TiCoRuGa intermetallic (F-43m) by r²SCAN => bulk modulus K 222 GPa
TiSn₇O₁₆ (titanium tin oxide) (Immm) by r²SCAN => bulk modulus K 210 GPa
HfSi (hafnium monosilicide) (Cmcm) by r²SCAN => bulk modulus K 161 GPa
Ti₂WNi intermetallic (Fm-3m) by HSE06 => bulk modulus K 188 GPa